| crystal | symmetry | system | theory | (+/0) level relative to the valence band maximum [eV] | (+/0) level's depth below the conduction band minimum [eV] |
|---|---|---|---|---|---|
| Ba$_{6}$Te$_{3}$SeS$_{2}$ | C2/m | fluorine-on-selenium substitution (FSe) | r²SCAN+rVV10 with HSE06 band edges | 2.31 | 0.04 |